DFT results

Ti4Pd20AgAu11In4 (P-1), (001) surface / DFT-r2SCAN / E_ads(O) from r2SCAN 2.61 eV / adsorption energy of OOH calculated with the r²SCAN functional 4.45 eV / r2SCAN adsorption energy of O relative to that of OOH -1.84 eV